* GaSc3O6 (R-3): MACE-MPA-0 (machine-learned potential) volume of the conventional unit cell (hexagonal axes) 361.2 Å³, number of formula units Z 3
* SnCa₂Te₃ (P3̄m1, trigonal): HSE06 volume of the conventional unit cell 196.1 Å³, number of formula units Z 1
* TmNi4In (F-43m): r2SCAN volume of the conventional unit cell 333.4 Å³, number of formula units Z 4, volume per atom 13.89 Å³
* SrWS4 (I41/a): PBEsol volume of the conventional unit cell (Z = 4) 607.2 Å³
* AlCoMoTi (F4̄3m, cubic): EAM (force field) volume of the conventional unit cell 252.1 Å³, number of formula units Z 4
* AlWTaTi (F4̄3m, cubic): SCAN+rVV10 volume of the conventional unit cell (Z = 4) 257.0 Å³
* NbVMoO8 (Cm): PET-OMat-S (machine-learned potential) volume of the conventional unit cell 309.2 Å³, number of atoms in the cell 22
* Ru₄MoNb₃ (Pmmm, orthorhombic): PBEsol volume of the conventional unit cell 121.8 Å³, number of atoms in the cell 8
* Cd₂BaC₃N₆ (C2/m, monoclinic): PET-OMAD-S (machine-learned potential) volume of the conventional unit cell (Z = 2) 355.3 Å³, volume per atom 14.81 Å³
* Ni₃CoSi₄ (Pm, monoclinic): PBE volume of the conventional unit cell 96.77 Å³, number of atoms in the cell 8, volume per atom 12.10 Å³
* lutetium trifluoride (P3̄c1, trigonal): PBE volume of the conventional unit cell 274.6 Å³, number of atoms in the cell 24
* GaNiAu₂ (P4/mmm, tetragonal): OFR2 volume of the conventional unit cell (Z = 1) 58.92 Å³
* Na2Ba3 (I4/mmm): r2SCAN+rVV10 volume of the conventional unit cell (Z = 2) 549.4 Å³
* Pt₂NbGe₃ (Pm, monoclinic): PBEsol volume of the conventional unit cell 99.65 Å³, number of atoms in the cell 6
* Sn₄Ti₆Pa (R3̄m, rhombohedral): r2SCAN volume of the conventional unit cell (hexagonal axes) 666.9 Å³, number of formula units Z 3
* cassiterite (stannic oxide): PBE volume of the conventional unit cell 74.92 Å³, number of atoms in the cell 6
* B2C (P4/mmm): r2SCAN volume of the conventional unit cell 60.90 Å³, number of atoms in the cell 6, volume per atom 10.15 Å³
* Bi₃SbS₃Te₃ (Pm, monoclinic): PET-MAD-S 1.6+D3(BJ) (machine-learned potential) volume of the conventional unit cell (Z = 1) 297.1 Å³
* Ba4Zn3Al (Pmm2): r2SCAN volume of the conventional unit cell (Z = 1) 282.6 Å³
* TaIrZn (Imm2): r2SCAN volume of the conventional unit cell 90.63 Å³, number of atoms in the cell 6, volume per atom 15.10 Å³
* Rh₂FeSc (Fm3̄m, cubic): r2SCAN volume of the conventional unit cell (Z = 4) 237.6 Å³, volume per atom 14.85 Å³
* TiLi₈O₆ (P6₃cm, hexagonal): PBEsol volume of the conventional unit cell (30 atoms) 284.1 Å³
* beta-divanadium nitride (P3̄1m, trigonal): SCAN+rVV10 volume of the conventional unit cell 92.53 Å³, number of atoms in the cell 9
* ZrHfNaN₃ (C2/m, monoclinic): r2SCAN volume of the conventional unit cell 306.2 Å³, number of atoms in the cell 24